r2SCAN gives YZr2N3 (I4/mmm) a wavelength (dip in reflectance) of 460 nm and a reflectance (dip in reflectance) of 8 %.
r2SCAN gives CaPd₆Ti (P4/mmm) a wavelength (dip in reflectance) of 480 nm and a reflectance (dip in reflectance) of 53 %.
r2SCAN predicts that InMgSr₄ (P4/mmm) has a wavelength (dip in reflectance) of 430 nm and a reflectance (dip in reflectance) of 38 %.
r2SCAN gives C₄MoTi₃ (I4/mmm) a wavelength (dip in reflectance) of 650 nm and a reflectance (dip in reflectance) of 40 %.
r2SCAN gives AlGe₄Ru₅ (P4/mmm) a wavelength (dip in reflectance) of 700 nm and a reflectance (dip in reflectance) of 41 %.
r2SCAN+rVV10 predicts that Au₂BiSbSr (P2₁/m) has a wavelength (dip in reflectance) of 520 nm and a reflectance (dip in reflectance) of 47 %.
r2SCAN gives Ag₂Ga₂Mg (R3̄m) a wavelength (dip in reflectance) of 670 nm and a reflectance (dip in reflectance) of 67 %.
r2SCAN+rVV10 predicts that GeSbY₂ (Cmcm) has a wavelength (dip in reflectance) of 740 nm and a reflectance (dip in reflectance) of 38 %.
r2SCAN gives AgCa₃In (Cmcm) a wavelength (dip in reflectance) of 460 nm and a reflectance (dip in reflectance) of 37 %.
r2SCAN predicts that Rh2In2Ga (Immm) has a wavelength (dip in reflectance) of 470 nm and a reflectance (dip in reflectance) of 37 %.
r2SCAN gives InRhYb (Pnma) a wavelength (dip in reflectance) of 420 nm and a reflectance (dip in reflectance) of 50 %.
r2SCAN predicts that Ag₂Al₉Sr₃ (Immm) has a wavelength (dip in reflectance) of 520 nm and a reflectance (dip in reflectance) of 60 %.
r2SCAN gives Sc4Rh5Al (P4/mmm) a wavelength (dip in reflectance) of 420 nm and a reflectance (dip in reflectance) of 30 %.
r2SCAN gives RhYZn (P6̄2m) a wavelength (dip in reflectance) of 620 nm and a reflectance (dip in reflectance) of 54 %.
r2SCAN predicts that Sr2PtGe3 (Fmmm) has a wavelength (dip in reflectance) of 720 nm and a reflectance (dip in reflectance) of 37 %.
r2SCAN predicts that Ga₄PdRh₂Y (R3̄m) has a wavelength (dip in reflectance) of 420 nm and a reflectance (dip in reflectance) of 41 %.
r2SCAN gives AlAu₄YZn₂ (R3̄m) a wavelength (dip in reflectance) of 580 nm and a reflectance (dip in reflectance) of 63 %.
r2SCAN predicts that GaRu₂Sc₂ (Immm) has a wavelength (dip in reflectance) of 400 nm and a reflectance (dip in reflectance) of 50 %.
r2SCAN predicts that In₄Mg₂SnZr (I4/mmm) has a wavelength (dip in reflectance) of 740 nm and a reflectance (dip in reflectance) of 68 %.
r2SCAN gives La2BC2 (C2/m) a wavelength (dip in reflectance) of 560 nm and a reflectance (dip in reflectance) of 21 %.
r2SCAN gives PtS₂Se₃Y₆ (C2/m) a wavelength (dip in reflectance) of 410 nm and a reflectance (dip in reflectance) of 14 %.
r2SCAN gives CoSbS2 (R-3m) a wavelength (dip in reflectance) of 570 nm and a reflectance (dip in reflectance) of 48 %.
r2SCAN gives Hf₂Rh₃Zr₃ (Immm) a wavelength (dip in reflectance) of 400 nm and a reflectance (dip in reflectance) of 44 %.
r2SCAN predicts that LuRhIn (Pnma) has a wavelength (dip in reflectance) of 560 nm and a reflectance (dip in reflectance) of 50 %.